| formula | space group | functional | remark | result |
|---|---|---|---|---|
| Heusler Co₂ScSn | - | GGA-PBEsol | other calculations of this phase find no net moment | total magnetic moment per formula unit 1.03 μB |
| EuO₆Sb₂ | P3̄1m | r2SCAN meta-GGA | - | total spin moment 0.00 μB/formula unit |
| CrNbO₆Ti | P312 | r2SCAN meta-GGA | - | total magnetic moment 0.00 μB/formula unit |
| NiSn₂ | Fm3̄m | r2SCAN meta-GGA | - | net moment per formula unit 0.00 μB |
| B₈Pd₁₅Rh | Cm | r2SCAN meta-GGA | - | magnetic moment 0.00 μB per formula unit |
| cobalt(III) oxide | C2/m | r2SCAN+U+rVV10 | - | magnetic moment 0.00 μB/formula unit |
| cadmium sulfide | P3m1 | optB86b-vdW | - | net magnetisation per formula unit 0.00 Bohr magnetons |
| CrITe | I4₁md | r2SCAN+rVV10 | - | net magnetisation per formula unit 3.0 Bohr magnetons |
| half-Heusler MnPtSb | - | SCAN | - | net magnetic moment 4.13 μB per formula unit |
| Zr(CO₃)(OH)₂ | P2₁ | r2SCAN+rVV10 | - | magnetic moment per formula unit 0.00 μB |
| AlBa₂O₆Ru | Fm3̄m | DFT-LDA | not the ground state | net magnetic moment 2.20 μB/formula unit |
| PrCdGa | P-62m | r2SCAN meta-GGA | 4f moments left out | net magnetic moment 0.00 μB per formula unit |
| B₄Cu₂Mn | Immm | GGA-PBEsol | another spin order may be lower | net magnetisation per formula unit 1.98 Bohr magnetons |
| SrCdPb | Pnma | r2SCAN meta-GGA | - | magnetic moment per formula unit 0.00 μB |
| MnScSi | P4/nmm | GGA-PBEsol | other calculations of this phase find no net moment | net moment per formula unit 1.99 μB |
| O₁₆OsW₄Zn₃ | P2/c | r2SCAN+U | - | magnetic moment 0.00 μB/formula unit |
| O₈TaTiZr₂ | C222 | GGA-PBEsol | another spin order may be lower | magnetic moment per formula unit 0.60 μB |
| Ho₃Tm | P6̄m2 | r2SCAN meta-GGA | 4f moments left out | net magnetic moment 0.00 μB per formula unit |
| Ca3MnIrO6 | R-3c | r2SCAN meta-GGA | another spin order may be lower | magnetic moment 4.00 μB per formula unit |
| Fe3GaSi2 | P-3m1 | r2SCAN meta-GGA | - | total spin moment per formula unit 0.00 μB |
| TaRuP | Pnma | r2SCAN meta-GGA | - | net magnetic moment 0.00 μB per formula unit |
| silicon monoselenide | Cmc2₁ | r2SCAN+D4 | - | total magnetic moment per formula unit 0.00 μB |
| CsMn2P2 | I4/mmm | GGA-PBE | other calculations of this phase find no net moment | total spin moment per formula unit 3.65 μB |
| LiSi₃Sr₂ | Fddd | r2SCAN meta-GGA | - | net magnetic moment 0.00 μB/formula unit |